With r2SCAN, we obtain for Ga3 La5 Ni2 (#63) an enthalpy of formation of -0.53 eV/atom.
Calculations on Co1 Cu1 O4 Pd1 (#74) with r2SCAN+U yield a root mean square displacement (RMSD) of Cu along the crystallographic a axis at 298 K of 0.085 Å, an rms vibrational amplitude of Cu in the b direction at 298 K of 0.085 Å, a root-mean-square displacement of copper along the c axis at 298 K of 0.084 Å, a root mean square displacement (RMSD) of Co along the crystallographic a axis at 298 K of 0.053 Å, an rms vibrational amplitude of Co in the b direction at 298 K of 0.055 Å and a root-mean-square displacement of cobalt along the c axis at 298 K of 0.054 Å.